r2SCAN meta-GGA predicts that kusachiite (copper bismuthate) (600 K) has a lattice thermal conductivity κ_L in the a direction of 2.4 W/m·K, a lattice thermal conductivity along [010] of 2.4 W/m·K and a κ_ph ∥ c of 2.8 W/m·K.

r2SCAN meta-GGA gives NaSr3RuO6 (space group R-3c) (at 600 K) a lattice thermal conductivity κ_L in the a direction of 2.5 W/m·K, a lattice thermal conductivity along [010] of 2.5 W/m·K and a κ_ph ∥ c of 2.7 W/m·K.

r2SCAN+rVV10 predicts that RbPSeS2 (space group Immm) (at 300 K) has a κ_L of 0.71 W/m·K, a κ_L (isotopically pure) of 0.71 W/m·K, a lattice thermal conductivity κ_L for 100 nm grains of 0.61 W/m·K, a lattice thermal diffusivity (D_lat) of 0.53 mm²/s, a volumetric specific heat at constant volume of 1.33 MJ/(m³ K) and a specific-heat-weighted anharmonic phonon linewidth in percent of frequency of 7.0.

r2SCAN meta-GGA predicts that Ca3Al2N4 (space group C2/c) (at 600 K) has a lattice thermal conductivity κ_L in the a direction of 2.9 W/m·K, a lattice thermal conductivity along [010] of 3.2 W/m·K and a κ_ph ∥ c of 3.2 W/m·K.

r2SCAN meta-GGA gives Cu3Nb2O8 (space group P-1) (at 600 K) a lattice thermal conductivity κ_L in the a direction of 4.4 W/m·K, a lattice thermal conductivity along [010] of 4.3 W/m·K and a κ_ph ∥ c of 3.0 W/m·K.

r2SCAN meta-GGA gives AgAuF6 (space group P312) (at 300 K) a lattice thermal conductivity κ_L in the a direction of 1.0 W/m·K, a lattice thermal conductivity along [010] of 1.0 W/m·K and a κ_ph ∥ c of 2.0 W/m·K.

r2SCAN+rVV10 predicts that IrSbSe4 (space group C2/m) (300 K) has a lattice thermal conductivity κ_L in the a direction of 6.4 W/m·K, a lattice thermal conductivity along [010] of 26 W/m·K and a κ_ph ∥ c of 24 W/m·K.

r2SCAN meta-GGA predicts that RbLaF4 (space group Pnma) (300 K) has a κ_L of 2.1 W/m·K, a κ_L (isotopically pure) of 2.1 W/m·K, a lattice thermal conductivity κ_L for 100 nm grains of 1.7 W/m·K, a lattice thermal diffusivity (D_lat) of 0.93 mm²/s, a volumetric specific heat at constant volume of 2.25 MJ/(m³ K) and a specific-heat-weighted anharmonic phonon linewidth in percent of frequency of 3.9.